Simulation summary

We ran DFT-r2SCAN on Cu1 In4 Mn1 S8 [R3m] and found that its shear modulus is 23.8 GPa, its Young's modulus is 64.6 GPa, its Poisson ratio is 0.36, its density is 4.64 g/cm³, its hydrostatic bulk modulus is 75.9 GPa and its universal anisotropy index is 2.7.
We ran r2SCAN+U on Ni1 O8 S2 Sr1 [R-3] and found that its shear modulus is 43.3 GPa, its Young's modulus is 107 GPa, its Poisson ratio is 0.24, its density is 4.04 g/cm³, its hydrostatic bulk modulus is 66.6 GPa and its universal anisotropy index is 0.53.
We ran DFT-r2SCAN on Bi3 O14 Ru4 Y1 [R-3m] and found that its shear modulus is 89.8 GPa, its Young's modulus is 233 GPa, its Poisson ratio is 0.30, its density is 8.20 g/cm³, its hydrostatic bulk modulus is 192 GPa and its universal anisotropy index is 0.02.
We ran DFT-r2SCAN on La2 O4 Zn1 [Pnma] and found that its shear modulus is 39 GPa and its Young's modulus is 103 GPa.